Calculated properties

When InAl2P2As in P3m1 is calculated with GFN1-xTB (tight binding), the K_0 is 65 GPa.

We ran GGA-PBEsol on Cs₄Sn₃PbSb₄ in P3m1 and found that its K_0 is 22 GPa.

We ran r²SCAN on Mg3Rh4Ge in I4/mmm and found that its K_0 is 152 GPa.

When ZnAl2S4 in Fd-3m is calculated with r²SCAN, the K_0 is 95 GPa.